With r2SCAN+U, we obtain for CaGaNpCl6 (P-31c, trigonal) a Ga 4s electron count per atom (filled states) of 2.0, a centre of gravity of the occupied Ga 4s states with respect to the top of the valence band of -3.25 eV, a Ga 4p electron count per atom (filled states) of 0.7, a Np 6d electron count per atom (filled states) of 1.6, a Np 5f electron count per atom (filled states) of 4.2 and a centre of gravity of the occupied Np 5f states with respect to the top of the valence band of -0.23 eV. With r²SCAN, we obtain for Th(AsO4)F (C2/m, monoclinic) a Th 6d electron count per atom (filled states) of 1.3, a centre of gravity of the occupied Th 6d states with respect to the top of the valence band of -3.22 eV, a Th 5f electron count per atom (filled states) of 0.6, a centre of gravity of the occupied Th 5f states with respect to the top of the valence band of -2.15 eV, an As 4s electron count per atom (filled states) of 0.5 and a centre of gravity of the occupied As 4s states with respect to the top of the valence band of -7.88 eV. With r²SCAN, we obtain for MnTh2N3 (Immm, orthorhombic) a N 2p electron count per atom (filled states) of 4.0 and a band center ε_2p − E_F of occupied N states of -4.21 eV. Calculations on calcium hafnate (Cmcm, orthorhombic) with r²SCAN yield a Hf 5d electron count per atom (filled states) of 1.8, a centre of gravity of the occupied Hf 5d states with respect to the top of the valence band of -2.81 eV, an O 2p electron count per atom (filled states) of 5.1 and a centre of gravity of the occupied O 2p states with respect to the top of the valence band of -1.72 eV. Calculations on Pt2SeS3 (C2/m, monoclinic) with r2SCAN+rVV10 yield a Pt 5d electron count per atom (filled states) of 8.3, a centre of gravity of the occupied Pt 5d states with respect to the top of the valence band of -4.01 eV, a Se 4p electron count per atom (filled states) of 4.3, a centre of gravity of the occupied Se 4p states with respect to the top of the valence band of -3.24 eV, a S 3p electron count per atom (filled states) of 4.4 and a centre of gravity of the occupied S 3p states with respect to the top of the valence band of -3.38 eV. Calculations on YPaGe2O8 (I-4m2, tetragonal) with r²SCAN yield an Y 4d electron count per atom (filled states) of 1.1, a centre of gravity of the occupied Y 4d states with respect to the top of the valence band of -2.36 eV, a Pa 6d electron count per atom (filled states) of 1.5, a centre of gravity of the occupied Pa 6d states with respect to the top of the valence band of -3.03 eV, a Pa 5f electron count per atom (filled states) of 1.4 and a centre of gravity of the occupied Pa 5f states with respect to the top of the valence band of -1.76 eV. Calculations on La2Y2O (P4/mmm) with r2SCAN+rVV10 yield a La 5d electron count per atom (filled states) of 2.3, a band center ε_5d − E_F of occupied La states of -1.01 eV, a La 4f electron count per atom (filled states) of 0.1, a band center ε_4f − E_F of occupied La states of -1.25 eV, an Y 4d electron count per atom (filled states) of 1.8 and a band center ε_4d − E_F of occupied Y states of -0.91 eV. Calculations on Pd6Ga2B (Fm-3m) with r²SCAN yield a Pd 4d electron count per atom (filled states) of 9.2, a band center ε_4d − E_F of occupied Pd states of -3.65 eV, a Ga 4s electron count per atom (filled states) of 1.2, a band center ε_4s − E_F of occupied Ga states of -6.89 eV, a Ga 4p electron count per atom (filled states) of 1.9 and a band center ε_4p − E_F of occupied Ga states of -4.14 eV. Calculations on HfNbGa (P4/nmm) with r²SCAN yield a Hf 5d electron count per atom (filled states) of 2.9, a band center ε_5d − E_F of occupied Hf states of -1.61 eV, a Nb 4d electron count per atom (filled states) of 4.3, a band center ε_4d − E_F of occupied Nb states of -1.89 eV, a Ga 4s electron count per atom (filled states) of 1.1 and a band center ε_4s − E_F of occupied Ga states of -6.81 eV. With r²SCAN, we obtain for Cu2ZrGa (Fm-3m, cubic) a Ga 4p electron count per atom (filled states) of 2.8 and a band center ε_4p − E_F of occupied Ga states of -3.62 eV. Calculations on N2S3O2 (C2/c) with r2SCAN+rVV10 yield a N 2p electron count per atom (filled states) of 3.6, a centre of gravity of the occupied N 2p states with respect to the top of the valence band of -4.37 eV, a S 3p electron count per atom (filled states) of 2.8, a centre of gravity of the occupied S 3p states with respect to the top of the valence band of -5.05 eV, an O 2p electron count per atom (filled states) of 4.7 and a centre of gravity of the occupied O 2p states with respect to the top of the valence band of -4.08 eV. Calculations on Sc3SeS3 (I4132, cubic) with r²SCAN yield a Sc 3d electron count per atom (filled states) of 1.7, a Se 4p electron count per atom (filled states) of 4.8, a band center ε_4p − E_F of occupied Se states of -4.99 eV, a S 3p electron count per atom (filled states) of 4.8 and a band center ε_3p − E_F of occupied S states of -4.29 eV.